{"compound": "HP3-SiS2", "method": "PET-MAD-S 1.6 (machine-learned potential)", "cell volume [Å³]": 268.3, "number of formula units Z": 4}
{"compound": "cubic Pd7Te", "space_group": "Fm-3m, No. 225", "method": "PBEsol", "cell volume V [Å³]": 489.0, "number of atoms in the cell": 32}
{"compound": "tetragonal YRh2Sn", "space_group": "I4/mmm, No. 139", "method": "r²SCAN+SOC", "unit cell volume (Z = 2) [Å³]": 144.0}
{"compound": "tetragonal Rb2Zn2Sb2I", "space_group": "I4/mmm, No. 139", "method": "r2SCAN", "unit cell volume (Z = 2) [Å³]": 457.2}
{"compound": "tetragonal Fe3Pd2", "space_group": "P4/mmm, No. 123", "method": "r2SCAN", "volume of the conventional unit cell (10 atoms) [Å³]": 133.8}
{"compound": "monoclinic YScGeO5", "space_group": "C2/c, No. 15", "method": "PBEsol", "unit cell volume (32 atoms) [Å³]": 400.5}
{"compound": "CdGePAs", "space_group": "I212121", "method": "LDA", "volume of the conventional unit cell [Å³]": 366.1, "number of formula units Z": 4}
{"compound": "trigonal Ni10O9(OH)2", "space_group": "P-3m1, No. 164", "method": "r²SCAN+U+rVV10", "unit cell volume (23 atoms) [Å³]": 200.1}
{"compound": "KSn2S4", "space_group": "Cm", "method": "PET-MAD-S 1.6 (machine-learned potential)", "unit cell volume (28 atoms) [Å³]": 827.1}
{"compound": "cubic TiNb2Mo", "space_group": "Fm-3m, No. 225", "method": "PET-OMAD-S (machine-learned potential)", "cell volume V (16 atoms) [Å³]": 263.2, "volume per atom [Å³]": 16.45}
{"compound": "orthorhombic Fe3PtPd4Ni4", "space_group": "Pmm2, No. 25", "method": "MACE-MPA-0 (machine-learned potential)", "cell volume [Å³]": 159.6, "number of formula units Z": 1}
{"compound": "orthorhombic CeCuSi2", "space_group": "Cmcm, No. 63", "method": "r2SCAN", "volume of the unit cell (Z = 4) [Å³]": 288.6, "volume per atom [Å³]": 18.04}
{"compound": "tetragonal BaCaTi2O6", "space_group": "P4mm, No. 99", "method": "PBE", "unit cell volume (10 atoms) [Å³]": 128.6, "volume per atom [Å³]": 12.86}
{"compound": "1T-TiSe2", "method": "LAK", "unit cell volume (Z = 1) [Å³]": 72.27, "volume per atom [Å³]": 24.09}
{"compound": "trigonal Al8N5P3", "space_group": "P3m1, No. 156", "method": "r2SCAN", "unit-cell volume (Z = 1) [Å³]": 218.7, "volume per atom [Å³]": 13.67}
{"compound": "orthorhombic Si3C", "space_group": "Imm2, No. 44", "method": "r2SCAN", "volume of the unit cell (16 atoms) [Å³]": 237.6}
{"compound": "tetragonal Pb2Si", "space_group": "I-4m2, No. 119", "method": "r2SCAN", "unit cell volume (12 atoms) [Å³]": 404.9}
{"compound": "Al3B5N8", "space_group": "P3m1", "method": "PBE+D3(BJ)", "cell volume (Z = 1) [Å³]": 161.2, "volume per atom [Å³]": 10.08}
{"compound": "triclinic BaZrNbSe5", "space_group": "P1, No. 1", "method": "r2SCAN", "unit cell volume (Z = 8) [Å³]": 1858}
{"compound": "Yb4AmO(BO3)3", "space_group": "Cm", "method": "r2SCAN", "cell volume [Å³]": 466.2, "number of formula units Z": 2}
{"compound": "hexagonal NaCu2", "space_group": "P6/mmm, No. 191", "method": "PBEsol", "unit cell volume [Å³]": 52.24, "number of formula units Z": 1}
{"compound": "tetragonal LaRuGeSi2", "space_group": "I4mm, No. 107", "method": "r2SCAN", "cell volume V (10 atoms) [Å³]": 187.1, "volume per atom [Å³]": 18.71}
{"compound": "tetragonal Hg2AlF4", "space_group": "I4/mmm, No. 139", "method": "PBE", "unit cell volume [Å³]": 223.2, "number of formula units Z": 2}
{"compound": "Mg3FeInN4", "space_group": "P21/c", "method": "r2SCAN", "unit cell volume [Å³]": 436.0, "number of atoms in the cell": 36}
{"compound": "orthorhombic Ag8VS6", "space_group": "Pmn21, No. 31", "method": "r2SCAN", "unit-cell volume [Å³]": 601.2, "number of atoms in the cell": 30}
{"compound": "orthorhombic Ca3Pt2Bi3", "space_group": "Cmcm, No. 63", "method": "r²SCAN+rVV10", "unit cell volume (32 atoms) [Å³]": 824.6}
{"compound": "Rh8Cu", "space_group": "I4/mmm", "method": "HSE06", "unit cell volume [Å³]": 241.7, "number of formula units Z": 2}
{"compound": "SrPtP", "space_group": "P213", "method": "r2SCAN", "volume of the conventional unit cell [Å³]": 261.8, "number of atoms in the cell": 12}
{"compound": "tetragonal Fr2NaBiH2F4", "space_group": "I4/mmm, No. 139", "method": "HSE06", "volume of the unit cell [Å³]": 409.4, "number of atoms in the cell": 20}
{"compound": "rhombohedral MoPt3", "space_group": "R-3m, No. 166", "method": "r²SCAN+rVV10", "unit cell volume (hexagonal axes, Z = 3) [Å³]": 181.4}
{"compound": "trigonal CuPtAsI", "space_group": "P3m1, No. 156", "method": "PBE", "remark": "doubtful", "volume of the unit cell (4 atoms) [Å³]": 88.84}
{"compound": "monoclinic CoFe4B12N12Se3S2", "space_group": "C2/m, No. 12", "method": "r2SCAN", "unit cell volume (136 atoms) [Å³]": 1788}